| compound | symmetry | theory | remark | result |
|---|---|---|---|---|
| Mn3SnB | Pm-3m, No. 221 | r2SCAN | - | largest atomic moment 3.22 μB; magnetisation 1.65 T; size of the spin polarisation at Fermi level 24 %; lead of parallel spins over the best other order 71 meV per magnetic atom |
| CrV2Te3 | P6322, No. 182 | r²SCAN+rVV10 | the magnetic order is undecided | largest atomic moment 3.71 μB; magnetisation 0.09 T; size of the spin polarisation at Fermi level 100 %; lead of parallel spins over the best other order -66 meV per magnetic atom |
| Mo2O5 | Pnna | r²SCAN+U | - | largest atomic moment 1.15 μB; magnetisation 0.00 T; lead of parallel spins over the best other order -4 meV per magnetic atom |
| Cu2Ni2O5 | P3m1, No. 156 | r²SCAN+U | - | largest atomic moment 1.67 μB; magnetisation 0.22 T; size of the spin polarisation at Fermi level 73 % |